Computed values

DD-RSH-CAM run on Nd₄Na₅Si₄O₁₆F (I-4), neodymium monovacancy (remark: further charges may be stable; 4f levels left out) finished: (0/1-) defect level above the top of the valence band = 2.53 eV, (0/1-) defect level below the bottom of the conduction band = 5.91 eV, (1-/2-) defect level above the top of the valence band = 3.47 eV, (1-/2-) defect level below the bottom of the conduction band = 4.97 eV, (2-/3-) defect level above the top of the valence band = 3.54 eV, (2-/3-) defect level below the bottom of the conduction band = 4.90 eV